Simulation summary

Compound & Space group & Method & Result \\
\hline
CaMgGa3 & Cmcm & r2SCAN meta-GGA & energy above the ground-state hull 28 meV atom⁻¹; cohesion energy 2.87 eV/atom; DOS at EF 0.38 per eV per atom; unenhanced Sommerfeld coefficient γ 4.45 mJ/(mol K²); ρ_calc 4.20 g cm⁻³ \\
La2MgNi4Sn3 & P-4m2 & r2SCAN meta-GGA & energy above the ground-state hull 25 meV atom⁻¹; cohesion energy 4.30 eV/atom; DOS at EF 0.65 per eV per atom; unenhanced Sommerfeld coefficient γ 15.4 mJ/(mol K²); ρ_calc 7.36 g cm⁻³; DFT+SOC formation energy -0.503 eV/atom \\
Ga3Al11 & Immm & r2SCAN meta-GGA & energy above the ground-state hull 145 meV atom⁻¹; cohesion energy 3.29 eV/atom; DOS at EF 0.35 per eV per atom; unenhanced Sommerfeld coefficient γ 11.6 mJ/(mol K²); ρ_calc 3.39 g cm⁻³ \\
Sr4Pd2Ag5 & P2/m & r2SCAN meta-GGA & energy above the ground-state hull 62 meV atom⁻¹; cohesion energy 3.05 eV/atom; DOS at EF 0.37 per eV per atom; unenhanced Sommerfeld coefficient γ 9.7 mJ/(mol K²); ρ_calc 6.44 g cm⁻³ \\
BaAu2Bi2 & P4/nmm & r²SCAN+rVV10 & energy above the ground-state hull 12 meV atom⁻¹; cohesion energy 3.55 eV/atom; DOS at EF 0.39 per eV per atom; unenhanced Sommerfeld coefficient γ 4.55 mJ/(mol K²); ρ_calc 11.04 g cm⁻³; DFT+SOC formation energy -0.526 eV/atom \\
YAgAl & C2/m & r2SCAN meta-GGA & energy above the ground-state hull 26 meV atom⁻¹; cohesion energy 3.97 eV/atom; DOS at EF 0.50 per eV per atom; unenhanced Sommerfeld coefficient γ 3.51 mJ/(mol K²); ρ_calc 5.75 g cm⁻³ \\
CoRuRh2Ir4 & P2/m & r2SCAN meta-GGA & energy above the ground-state hull 45 meV atom⁻¹; cohesion energy 6.29 eV/atom; DOS at EF 1.02 per eV per atom; unenhanced Sommerfeld coefficient γ 19.20 mJ/(mol K²); ρ_calc 17.25 g cm⁻³; DFT+SOC formation energy -0.001 eV/atom \\
Cu2GeSeS2 & Imm2 & r2SCAN meta-GGA & energy above the ground-state hull 2 meV atom⁻¹; cohesion energy 3.73 eV/atom; DOS at EF 0.015 per eV per atom; unenhanced Sommerfeld coefficient γ 0.18 mJ/(mol K²); ρ_calc 4.91 g cm⁻³ \\